Calculated properties

1. MnRh₆Cd₃In₂ in No. 65: DFT (PBEsol) volume of the unit cell (Z = 2) 375.9 Å³
2. RbAg3Se2 in C2/m: HSE06 hybrid DFT cell volume (Z = 4) 617.8 Å³, volume per atom 25.74 Å³